DFT results

ScPd6Cu [P4/mmm] was studied in r2SCAN meta-GGA, where its ε′(633 nm) equals 2.5 and its ε2 at 633 nm equals 19.
Within r2SCAN meta-GGA, tetragonal Al₆CrLi [#123] is found to have a N_3d(EF) of Cr in states/(eV·Cr atom) of 0.40 and a N_3p(EF) of Al in states/(eV·Al atom) of 0.15.
orthorhombic TiAmCdSbO₇ [#74] was studied in r2SCAN meta-GGA, where its electron effective mass equals 9.60 m_e.
Within r2SCAN meta-GGA, Yb2Zn3Ge3 [C2/m] is found to have a single-crystal elastic constant C11 of 140 GPa, a single-crystal elastic constant C12 of 32.3 GPa, a single-crystal elastic constant C13 of 36.9 GPa, a single-crystal elastic constant C22 of 143 GPa, a single-crystal elastic constant C23 of 48.9 GPa and a single-crystal elastic constant C33 of 129 GPa.
tetragonal Sn₂InMgBa [#119] was studied in r2SCAN meta-GGA, where its unscreened plasma energy of the conduction electrons equals 3.96 eV, its lowest principal unscreened plasma frequency equals 2.97 eV, its ħω of the lowest plasmon equals 10.95 eV, its solar absorptance at zero transmittance equals 46 %, its daylight transmittance of a 10 nm film equals 19 % and its hyperbolic bandwidth equals 0.00 eV.
Sn₂Ho₂O₇ pyrochlore (300 K) was studied in r2SCAN meta-GGA, where its phonon frequency below which 50% of the heat is carried equals 48 cm⁻¹ and its phonon frequency below which 90% of the heat is carried equals 220 cm⁻¹.
tetragonal Mo₄GaLi₂Cs₃O₁₆ [#122] was studied in r2SCAN meta-GGA, where its first-order pressure coefficient of the electronic gap equals 2.1 meV/GPa, its calculated slope of Eg versus the natural logarithm of volume equals -0.05 eV, its calculated V(∂Eg^dir/∂V) equals 0.04 eV and its bulk modulus equals 23.1 GPa.
Within r2SCAN meta-GGA, cubic PtS₂ [#227] is found to have a ratio of bulk modulus to shear modulus of 1.95, a compressional wave velocity of 3.82 km/s, a shear sound velocity of 2.11 km/s, a vm of 2.35 km/s, a θ_Debye of 254 K and a minimum lattice thermal conductivity κ_min of 0.59 W/(m K).
Within HSE06 hybrid DFT, CaFeZrNbO7 [C2/c] is found to have a calculated smallest direct gap of 3.54 eV.
Within r2SCAN meta-GGA, tetragonal CuPd₆Co [#123] is found to have an average Bader charge of Co of 0.62 e, an average Bader charge of Pd of -0.15 e and an average Bader charge of Cu of 0.30 e.
monoclinic NaTiTaSi₂O₁₂S [#9] was studied in HSE06 hybrid DFT, where its calculated smallest direct gap equals 5.15 eV.
CdI2 on PtSe2 was studied in HSE06 with r²SCAN's spin-orbit shift, where its calculated Eg(PtSe₂) equals 1.741 eV and its calculated Eg(CdI₂) equals 3.116 eV.
triclinic Cu₂MgMn₄P₆O₂₄ [#1] was studied in r²SCAN+U, where its E_hull equals 61 meV/atom and its theoretical density equals 3.55 g/cm3.
Co (0001) deposited on SiO₂ (001) (α-cristobalite type) was studied in r²SCAN+rVV10, where its interfacial separation equals 1.55 Å.
Within r2SCAN meta-GGA, HgCd4O5 [I4/m] is found to have a shear modulus of elasticity of 43.4 GPa, a Young's modulus of 119 GPa, a Poisson coefficient of 0.36, a theoretical density of 9.12 g/cm3, a bulk modulus of 145 GPa and a universal anisotropy index A^U of 0.02.
tetragonal HgKI [#129] was studied in r²SCAN+rVV10, where its ab-plane hole mass equals 0.25 m_e.
monoclinic SrIBr₂ [#12] was studied in r²SCAN+rVV10, where its V/N equals 41.4 Å³/atom.
Within r2SCAN meta-GGA, monoclinic ZrO₂ [#14] is found to have an ε∞ of 4.85, a lowest optical phonon frequency of 102 cm⁻¹, a wavenumber of the highest vibrational mode at the Brillouin zone center with TO–LO splitting of 806 cm⁻¹, a maximum refractive index n over all polarization directions of 2.24 and a largest principal Born effective charge of Zr of 5.76 e. Measurements on ZrO2 (phase not stated) find an electronic permittivity of 4.8 (from refractive index squared).
Within r²SCAN+rVV10, monoclinic NbPdNiTe₃ [#11] is found to have a Pd NQCC (absolute value) of 53.5 MHz, a max. NQR freq. (Pd) of 15.9 MHz, an EFG Vzz (Nb) of 2.35 ×10²¹ V/m², a η of the EFG at Nb of 0.96, a Nb NQCC (absolute value) of 18.2 MHz and a max. NQR freq. (Nb) of 2.79 MHz.
Within r²SCAN+rVV10, an AlAs (110) [F4̄3m]/AlGaAs₂ (100) [P4̄m2] [zincblende (110)] stack is found to have an ideal work of separation of 1.99 J/m2, a closest atomic contact across the interface of 2.45 Å and an interfacial dipole of 0.00 eV.
Within HSE06 hybrid DFT, tetragonal Ga₂CuAsSe₂ [#119] is found to have a calculated smallest direct gap of 0.87 eV, a theoretical density of 5.38 g/cm3 and an energy relative to competing phases of 14 meV/atom.
Within r²SCAN with HSE06 band edges, O vacancy in Al2Si2O7 [C2/c] (site 8f at 0.21 0.42 0.11) (remark: further charges may be stable) is found to have a (+2/0) CTL above the VBM of 3.48 eV and a (+2/0) CTL below the CBM of 3.70 eV.
Within HSE06+BSE, RbScS2 [P63/mmc] is found to have a ground-state direct-exciton binding energy of 0.592 eV, an optical gap (lowest bright exciton) of 3.067 eV and a BSE refractive index at 589 nm of 2.609.
rhombohedral SnIn₂Au₂Sb [#160] was studied in r²SCAN+SOC, where its V/N equals 24.6 Å³/atom.
Within r²SCAN+rVV10, a RuAl (100) [Pm3̄m]/PbCl₂ (100) [Pnma] stack (remark: this method failed a lab check: work of separation) is found to have a work of separation W_sep of 1.52 J/m2.
Within r2SCAN meta-GGA, RbOH·H2O [P21/c] is found to have an electron effective mass of 0.46 m_e.
Sn2TeSe3 [Pm] was studied in r²SCAN+rVV10 shifted to the HSE06 gap, where its calculated optical absorption onset relative to Eg equals 0.36 eV, its direct absorption edge (α = 10 μm⁻¹) equals 1.69 eV, its α at 589 nm (direct transitions only) equals 22 per μm and its η_max of an ideal 0.5 μm thick solar cell (direct transitions only) equals 7.4 %.
monoclinic Pa₂S₅ [#15] was studied in r2SCAN meta-GGA, where its mean Bader basin volume V_Bader of Pa equals 18.1 Å3 and its mean Bader basin volume V_Bader of S equals 23.6 Å3.
the monoclinic C₉H₄MnN₂O₄ (001) surface [#14] (terminated by H (out of CH₂), with N (out of NH), C, H (out of NH), C, N, CH (out of CH₂) and C beneath, from the bulk band edges) was studied in r²SCAN+rVV10, where its surface IP equals 5.95 eV.
Within r²SCAN+U, monoclinic CeLiNa₂Br₆ [#14] is found to have a net magnetization of 0.10 μB per atom.
melt-quenched amorphous Fe₇₁B₁₈Mo₁₁ was studied in r2SCAN meta-GGA (remark: a learned potential made the glass), where its cv (harmonic, 100 K) equals 0.219 J g⁻¹ K⁻¹, its cv (harmonic, 150 K) equals 0.308 J g⁻¹ K⁻¹, its cv (harmonic, 200 K) equals 0.360 J g⁻¹ K⁻¹, its cv (harmonic, 250 K) equals 0.393 J g⁻¹ K⁻¹, its cv (harmonic, 300 K) equals 0.414 J g⁻¹ K⁻¹ and its cv (harmonic, 400 K) equals 0.439 J g⁻¹ K⁻¹.
MoTe₂/MoSSe bilayer was studied in r²SCAN+rVV10 with HSE06 band edges, where its CBM of MoTe₂ relative to MoSSe equals -0.0649 eV.